DFT results

Calculations on Sn2Zn2Se3Te in Cm with GGA-PBEsol yield a unit cell volume of 434.2 Å³ and a number of atoms in the cell of 16.